DFT results

LaPdCd (P-62m) by phonons alone in r2SCAN, at 300 K → mean free path of conduction electrons at room temperature with the r2SCAN meta-GGA 4.1 nm
tetragonal MgPt₅Si (P4/mmm, #123) by phonons alone in r2SCAN, at 300 K → mean free path of conduction electrons at room temperature with the r2SCAN meta-GGA 8.9 nm
beta-NbH by phonons alone in r2SCAN, at 300 K → mean free path of conduction electrons at room temperature with the r2SCAN meta-GGA 13.8 nm
theta-CuGa₂ by phonons alone in r2SCAN, at 300 K → mean free path of conduction electrons at room temperature with the r2SCAN meta-GGA 14.1 nm
AcOsSi3 (I4mm) by phonons alone in r2SCAN, at 300 K → mean free path of conduction electrons at room temperature with the r2SCAN meta-GGA 5.9 nm
orthorhombic HfGe (Cmcm, #63) by phonons alone in r2SCAN, at 300 K → mean free path of conduction electrons at room temperature with the r2SCAN meta-GGA 8.8 nm
hexagonal BaCo₂In₆Ga₃ (P6/mmm, #191) by phonons alone in r2SCAN, at 300 K → mean free path of conduction electrons at room temperature with the r2SCAN meta-GGA 19.4 nm
hexagonal ThRhAl (P-62m, #189) by phonons alone in r2SCAN, at 300 K → mean free path of conduction electrons at room temperature with the r2SCAN meta-GGA 4.4 nm
LiB (P63/mmc) by phonons alone in r2SCAN, at 300 K → mean free path of conduction electrons at room temperature with the r2SCAN meta-GGA 16.5 nm
LaNi (Cmcm) by phonons alone in r2SCAN, at 300 K → mean free path of conduction electrons at room temperature with the r2SCAN meta-GGA 2.9 nm
HoGa2 (P6/mmm) by phonons alone in r2SCAN, at 300 K → mean free path of conduction electrons at room temperature with the r2SCAN meta-GGA 5.5 nm
tetragonal ZrNiPt₂ (P4/mmm, #123) by phonons alone in r2SCAN, at 300 K → mean free path of conduction electrons at room temperature with the r2SCAN meta-GGA 67.4 nm
tetragonal LiPdH₂ (P4/mmm, #123) by phonons alone in r2SCAN, at 300 K → mean free path of conduction electrons at room temperature with the r2SCAN meta-GGA 24.4 nm
rhombohedral Sc₂TlC (R-3m, #166) by phonons alone in r2SCAN, at 300 K → mean free path of conduction electrons at room temperature with the r2SCAN meta-GGA 18.9 nm
tetragonal BaPtSi₃ (I4mm, #107) by phonons alone in r2SCAN, at 300 K → mean free path of conduction electrons at room temperature with the r2SCAN meta-GGA 6.9 nm
hexagonal TiTaB₄ (P6/mmm, #191) by phonons alone in r2SCAN, at 300 K → mean free path of conduction electrons at room temperature with the r2SCAN meta-GGA 16.3 nm
hexagonal BaTl₂ (P6₃/mmc, #194) by phonons alone in r2SCAN, at 300 K → mean free path of conduction electrons at room temperature with the r2SCAN meta-GGA 27.8 nm
tetragonal Zr₂GeSb₃ (P-4m2, #115) by phonons alone in r2SCAN, at 300 K → mean free path of conduction electrons at room temperature with the r2SCAN meta-GGA 8.3 nm
cubic MgPd₂In (Fm-3m, #225) by phonons alone in r2SCAN, at 300 K → mean free path of conduction electrons at room temperature with the r2SCAN meta-GGA 16.1 nm
tetragonal BaMg₂Au₄Si₂ (P4/mmm, #123) by phonons alone in r2SCAN, at 300 K → mean free path of conduction electrons at room temperature with the r2SCAN meta-GGA 9.1 nm
tetragonal Pd₅InSi (P4/mmm, #123) by phonons alone in r2SCAN, at 300 K → mean free path of conduction electrons at room temperature with the r2SCAN meta-GGA 20.0 nm
trigonal ScH (P-3m1, #164) by phonons alone in r2SCAN, at 300 K → mean free path of conduction electrons at room temperature with the r2SCAN meta-GGA 6.8 nm
tetragonal YbRu₂As₂ (I4/mmm, #139) by phonons alone in r2SCAN, at 300 K → mean free path of conduction electrons at room temperature with the r2SCAN meta-GGA 11.1 nm
Sc2Mg3Cd3 (R3m) by phonons alone in r2SCAN, at 300 K → mean free path of conduction electrons at room temperature with the r2SCAN meta-GGA 12.5 nm
NaSr3N (P63/mmc) by phonons alone in r2SCAN, at 300 K → mean free path of conduction electrons at room temperature with the r2SCAN meta-GGA 16.9 nm
Li3WAl4 (Im-3m) by phonons alone in r2SCAN, at 300 K → mean free path of conduction electrons at room temperature with the r2SCAN meta-GGA 5.4 nm
orthorhombic CaNiCu₂Zn₂ (Amm2, #38) by phonons alone in r2SCAN, at 300 K → mean free path of conduction electrons at room temperature with the r2SCAN meta-GGA 11.1 nm
GaTh3Se3 (Pm-3m) by phonons alone in r2SCAN, at 300 K → mean free path of conduction electrons at room temperature with the r2SCAN meta-GGA 14.0 nm
tetragonal YRu₂P₂ (I4/mmm, #139) by phonons alone in r2SCAN, at 300 K → mean free path of conduction electrons at room temperature with the r2SCAN meta-GGA 8.7 nm
cubic Ca₂RhH₆ (Fm-3m, #225) by phonons alone in r2SCAN, at 300 K → mean free path of conduction electrons at room temperature with the r2SCAN meta-GGA 18.3 nm
hexagonal YMgAl (P-62m, #189) by phonons alone in r2SCAN, at 300 K → mean free path of conduction electrons at room temperature with the r2SCAN meta-GGA 21.1 nm